Calculated properties

Al2O3 (Pbcn), N on O's site, site 8d at 0.15 0.39 0.4; r2SCAN with HSE06 band edges; zero-phonon line (ZPL) for electron capture at q = 0: 4.53 eV; Franck–Condon shift for electron capture at charge 0: 1.67 eV; ⟨ħω⟩ (e⁻ capture, initial q = 0): 79 meV; HR factor S, lower limit (e⁻ capture, charge state 0): 21.2; luminescence peak if a centre of charge 0 captures an electron radiatively: 2.87 eV
Cl1 Er1 Mo1 O4 (C2/m), Cl antisite on the O site, site 8j at 0.2 0.31 0.15; r2SCAN with HSE06 band edges (remark: further charges may be stable); ZPL energy for hole capture by the 0 charge state: 2.36 eV; Franck–Condon relaxation energy on hole trapping by the 0 charge state: 0.97 eV; ⟨ħω⟩ (h⁺ capture, initial q = 0): 68 meV; lower bound on the Huang–Rhys factor S for hole capture in charge state 0: 14.3; classical barrier for nonradiative hole capture in charge state 0: 0.50 eV; emission peak energy for radiative hole capture in charge state 0: 1.39 eV
wolframite-type InVO4 (P2/c), V on In's site; r2SCAN with HSE06 band edges (remark: further charges may be stable); ZPL energy for hole capture by the +1 charge state: 2.11 eV; Franck–Condon relaxation energy on hole trapping by the +1 charge state: 0.66 eV; ⟨ħω⟩ (h⁺ capture, initial q = +1): 76 meV; emission peak energy for radiative hole capture in charge state +1: 1.45 eV
β-Si₃N₄ (P6₃/m), N-site vacancy, site 2c at 1/3 2/3 0.25; HSE (remark: further charges may be stable); zero-phonon line (ZPL) for electron capture at q = +1: 2.92 eV; Franck–Condon shift for electron capture at charge +1: 1.06 eV; ⟨ħω⟩ (e⁻ capture, initial q = +1): 75 meV; HR factor S, lower limit (e⁻ capture, charge state +1): 14.2; classical energy barrier to non-radiative electron capture by the defect in charge state +1: 0.82 eV; luminescence peak if a centre of charge +1 captures an electron radiatively: 1.86 eV